{"formula": "Cs4NaPbNS3", "sg": "P-1", "xc": "DFT-HSE06", "net moment [μB/formula unit]": 0.00}
{"formula": "Hf4Al3", "sg": "P6/mmm, No. 191", "xc": "DFT-r2SCAN", "total magnetic moment [μB per formula unit]": 0.00}
{"formula": "ScNbCoRu", "sg": "P4mm, No. 99", "xc": "DFT-r2SCAN", "net moment m per formula unit [μ_B]": 1.19}
{"formula": "RbTlCr2O8", "sg": "C2/m, No. 12", "xc": "r²SCAN+rVV10", "total magnetic moment [μB per formula unit]": 0.00}
{"formula": "Zn3CoTe4O12", "sg": "P-1, No. 2", "xc": "DFT-HSE06", "remark": "another spin order may be lower", "total magnetic moment [μB per formula unit]": 3.0}
{"formula": "SrPbSn", "sg": "C2/m, No. 12", "xc": "DFT-r2SCAN", "magnetic moment [μB per formula unit]": 0.00}
{"formula": "FePt6Cu2", "sg": "P42/mnm, No. 136", "xc": "DFT-r2SCAN", "magnetic moment per formula unit [μB]": 4.76}
{"formula": "koutekite (Cu5As2)", "xc": "DFT-r2SCAN", "total magnetic moment [μB per formula unit]": 0.00}
{"formula": "MgSiO3", "sg": "Pbcn", "xc": "DFT-r2SCAN", "net moment m per formula unit [μ_B]": 0.00}
{"formula": "FeCo3", "sg": "Pmm2, No. 25", "xc": "DFT-PBEsol", "remark": "another spin order may be lower", "magnetic moment per formula unit [μB]": 7.22}
{"formula": "AlBiFe2O6", "sg": "C2/m, No. 12", "xc": "DFT-PBE", "remark": "not the ground state", "net moment per formula unit [μB]": 5.45}
{"formula": "Rb2AuRhBr6", "sg": "Fm-3m, No. 225", "xc": "HSEsol", "total spin moment per formula unit [μB]": 0.00}
{"formula": "Cr3Au5", "sg": "Cmmm, No. 65", "xc": "r²SCAN+rVV10", "remark": "not the ground state", "total magnetic moment per formula unit [μB]": 12.82}
{"formula": "PdNi6", "sg": "C2/m, No. 12", "xc": "DFT-PBEsol", "remark": "another spin order may be lower", "total magnetic moment [μB per formula unit]": 4.25}
{"formula": "chalcopyrite ZnSnP2", "sg": "I-42d", "xc": "r²SCANh", "total spin moment [μB/formula unit]": 0.00}
{"formula": "Li2Fe2Sb3O12", "sg": "P2, No. 3", "xc": "DFT-r2SCAN", "remark": "the magnetic order is undecided", "net magnetic moment [μB/formula unit]": 1.00}